DFT-PBE run on NiRuCo2 (space group Cmmm) finished: cell volume = 94.11 Å³, number of atoms in the cell = 8
DFT-PBEsol run on Sn4P5 (space group C2/m) finished: cell volume (18 atoms) = 386.2 Å³
PET-OMat-S (machine-learned potential) run on Ag2YLa (space group Fm-3m) finished: cell volume V (Z = 4) = 420.4 Å³, volume per atom = 26.28 Å³
DFT (LDA) run on Cs2Ge2Br3I3 (space group Pmmm) finished: conventional cell volume = 347.9 Å³, number of formula units Z = 1
r²SCAN+U+rVV10 run on 2H delafossite CuYO2 finished: volume of the unit cell = 121.8 Å³, number of atoms in the cell = 8
HSE06+D3 run on SiF4 (space group C2/c) (remark: doubtful: two programs disagree under rVV10) finished: unit-cell volume = 302.2 Å³, number of formula units Z = 4
DFT-PBE run on CuMnS2 (space group Pna21) finished: unit cell volume (16 atoms) = 303.2 Å³, volume per atom = 18.95 Å³
DFT-r2SCAN run on Nb3B4 (space group Immm) finished: cell volume V = 146.4 Å³, number of formula units Z = 2